DFT results

formula  symmetry  theory  remark  result
rhombohedral GdLaN2  R-3m  hybrid DFT (HSE06)  -  unit cell volume (hexagonal axes) 202.9 Å³; number of formula units Z 3
L21 MnFe2Ga  Fm-3m  HSEsol  not the ground state; doubtful  unit cell volume 215.9 Å³; number of formula units Z 4
tetragonal La2AgGa10  I4/mmm  DFT (r2SCAN)  -  unit cell volume (Z = 2) 521.0 Å³
rhombohedral RuPtIn2Sn2  R-3m  DFT (r2SCAN)  -  unit cell volume (hexagonal axes) 387.9 Å³; number of atoms in the cell 18; volume per atom 21.55 Å³
orthorhombic Hf3Ni2Si3  Cmcm  DFT (r2SCAN)  -  unit cell volume 481.9 Å³; number of formula units Z 4; volume per atom 15.06 Å³
trigonal AuIn2SnBi  P3m1  rVV10  -  unit cell volume (Z = 1) 146.5 Å³
tetragonal BaPbCl2F2  P4mm  hybrid DFT (HSE06)  -  unit cell volume 132.5 Å³; number of formula units Z 1
InAuAs2  P2/m  DFT-PBEsol  -  unit cell volume (Z = 1) 86.67 Å³
La4ZnSe3  I4/mmm  r²SCAN+rVV10  -  unit cell volume 457.8 Å³; number of atoms in the cell 16
HfGaSn2  I4/mmm  DFT (r2SCAN)  -  unit cell volume 170.7 Å³; number of atoms in the cell 8
Sn2S3Te  P-3m1  BEEF-vdW  -  unit cell volume 339.2 Å³; number of formula units Z 2; volume per atom 28.27 Å³
monoclinic InAlP2  Cm  GFN1-xTB (tight binding)  -  unit cell volume 379.4 Å³; number of formula units Z 4
CdZnTe2  Cm  DFT-PBEsol  -  unit cell volume (16 atoms) 496.5 Å³; volume per atom 31.03 Å³
tetragonal Mg2GeN2  P42/mbc  DFT-PBEsol  -  unit cell volume (40 atoms) 472.8 Å³; volume per atom 11.82 Å³
cubic CoCu2  Fm-3m  DFT-PBEsol  -  unit cell volume 160.4 Å³; number of atoms in the cell 12; volume per atom 13.37 Å³
Nowotny–Juza LiMgAs  -  DFT-PBE  -  unit cell volume 238.8 Å³; number of formula units Z 4; volume per atom 19.90 Å³